Computed values

CsRbAuBr (space group R3m, rhombohedral)
functional: r2SCAN+rVV10
calculated lowest direct energy gap with spin–orbit effects: 3.29 eV

Rb3Y2ScTe6 (space group C2/m, monoclinic)
functional: r2SCAN+rVV10
calculated lowest direct energy gap with spin–orbit effects: 1.67 eV

Cu4Hf7S16 (space group R3m, rhombohedral)
functional: r²SCAN
calculated lowest direct energy gap with spin–orbit effects: 0.54 eV

Ca(OH)I (space group C2/m, monoclinic)
functional: r2SCAN+rVV10
calculated lowest direct energy gap with spin–orbit effects: 4.45 eV

MgTaNbO6 (space group P-31c)
functional: r²SCAN
calculated lowest direct energy gap with spin–orbit effects: 3.91 eV

LiSn3Sb(PO4)6 (space group R3, rhombohedral)
functional: r²SCAN
calculated lowest direct energy gap with spin–orbit effects: 4.36 eV

Rb3H6TeO6Cl3 (space group R-3c, rhombohedral)
functional: r²SCAN
calculated lowest direct energy gap with spin–orbit effects: 4.35 eV

PbMgF6 (space group R-3, rhombohedral)
functional: r²SCAN
calculated lowest direct energy gap with spin–orbit effects: 4.09 eV